[r2SCAN meta-GGA] cubic Be₃Ni₄B (space group Im3̄m): unit cell volume (16 atoms) = 134.1 Å³
[r2SCAN meta-GGA] Mo2Mn3Si (space group R-3m): unit cell volume (hexagonal axes) = 237.1 Å³, number of atoms in the cell = 18
[DFT (PBEsol)] trigonal Ga₂Pd₂ScY (space group P3̄m1): unit cell volume (6 atoms) = 108.5 Å³
[r2SCAN+rVV10] tetragonal Cu₂K₂RbCl₇ (space group I4/mmm): unit cell volume = 572.9 Å³, number of formula units Z = 2, volume per atom = 23.87 Å³